DFT-PBEsol predicts that In4Al2As3Sb3 [P3m1] has a volume of the conventional unit cell of 355.2 Å³, a number of atoms in the cell of 12 and a volume per atom of 29.60 Å³.
PET-MAD-S 1.6 (machine-learned potential) gives ordered PdSn0.5Si0.5 [Pmn21] a volume of the conventional unit cell of 136.8 Å³ and a number of atoms in the cell of 8.
MACE-MPA-0 (machine-learned potential) gives Mn6GaSn2Si3 [Cmmm] a volume of the conventional unit cell of 334.2 Å³ and a number of formula units Z of 2.
PET-OMAD-S (machine-learned potential) gives LiPt [P-6m2] a volume of the conventional unit cell of 26.86 Å³, a number of formula units Z of 1 and a volume per atom of 13.43 Å³.
HSE06+D3 gives HfSe2I2 [C2/m] a volume of the conventional unit cell (20 atoms) of 658.5 Å³.
DFT-PBE predicts that KLiTaNbO6 [R3] has a volume of the conventional unit cell (hexagonal axes, 30 atoms) of 383.1 Å³.
r2SCAN+rVV10 predicts that Sr3RhBi3 [C2/m] has a volume of the conventional unit cell (Z = 4) of 894.3 Å³.
PET-OMat-S+D3(BJ) (machine-learned potential) predicts that rock salt CaSe [Fm-3m] has a volume of the conventional unit cell (8 atoms) of 202.8 Å³.
DFT-PBE gives EuGa2Te4 [I422] a volume of the conventional unit cell of 457.4 Å³, a number of atoms in the cell of 14 and a volume per atom of 32.67 Å³.
r2SCAN+rVV10 predicts that D022 TaNi3 has a volume of the conventional unit cell (Z = 2) of 95.12 Å³.
r2SCAN+D3(BJ)-ATM gives La2SeSO6Cl2 [Pm] a volume of the conventional unit cell of 274.7 Å³ and a number of atoms in the cell of 12.
vdW-DF3-opt1 gives Al2PAs [P3m1] a volume of the conventional unit cell (12 atoms) of 261.5 Å³.
DFT-PBEsol gives ZrNiSi [C2/m] a volume of the conventional unit cell (12 atoms) of 176.1 Å³ and a volume per atom of 14.67 Å³.
GFN1-xTB (tight binding) predicts that Zr3S2Se4 [R3] (remark: doubtful: it relaxed to a cell whose proportions differ from the given one's by over 8%) has a volume of the conventional unit cell (hexagonal axes, 27 atoms) of 635.0 Å³.
r2SCAN+rVV10 predicts that Cs3TaTe4 [I-43m] has a volume of the conventional unit cell (16 atoms) of 748.6 Å³ and a volume per atom of 46.79 Å³.
DFT (LDA) predicts that BaGa2Te4 [Cccm] has a volume of the conventional unit cell (Z = 4) of 914.2 Å³ and a volume per atom of 32.65 Å³.